compound, space group, method, result
lithium zinc bromide (Li2ZnBr4), "P-42m, #111", DFT-r2SCAN, conventional cell volume 190.9 Å³; number of formula units Z 1
O6Pb3Se, "R-3, #148", SevenNet-l3i5 (machine-learned potential), "conventional cell volume (hexagonal axes, Z = 3) 452.5 Å³"
lanthanum nickel phosphide LaNi2P2, "I4/mmm, #139", DFT-PBE, conventional cell volume 155.6 Å³; number of formula units Z 2
Fe-Ni-Ir compound Fe3Ni3Ir2, "Immm, #71", DFT-r2SCAN, conventional cell volume 193.9 Å³; number of formula units Z 2
aluminum thiophosphate (AlPS4), "I-4, #82", PET-OMAD-S (machine-learned potential), conventional cell volume (12 atoms) 264.1 Å³
ε-TiH2, I4/mmm, DFT (LDA), conventional cell volume (Z = 2) 40.92 Å³
potassium gadolinium telluride KGdTe2, "R-3m, #166", DFT-HSE06, conventional cell volume (hexagonal axes) 437.1 Å³; number of atoms in the cell 12
magnesium nickel oxide Mg2NiO3, "P-3m1, #164", DFT-r2SCAN, conventional cell volume 55.23 Å³; number of formula units Z 1
LuNi4Al, F-43m, rMS-RPBEl, conventional cell volume (Z = 4) 316.6 Å³; volume per atom 13.19 Å³
Sc2Ni6Si, C2/m, DFT-r2SCAN, conventional cell volume (18 atoms) 231.3 Å³
tungsten molybdenum telluride WMoTe4, "P-6m2, #187", DFT (LDA), conventional cell volume 144.9 Å³; number of atoms in the cell 6
CO4Si, "Cmmm, #65", PBE+D3(BJ), conventional cell volume 92.77 Å³; number of atoms in the cell 12
Heusler alloy GeRu2Ti, -, vdW-DF2, conventional cell volume (16 atoms) 241.0 Å³; volume per atom 15.06 Å³
lithium copper manganese oxide LiCu3Mn5O12, "I212121, #24", r2SCAN+U, conventional cell volume 856.0 Å³; number of atoms in the cell 84
titanium carbide Ti3C2, "P-3m1, #164", DFT-r2SCAN, conventional cell volume (5 atoms) 60.36 Å³
CsCl-type AuZn, -, PW91, conventional cell volume (2 atoms) 32.54 Å³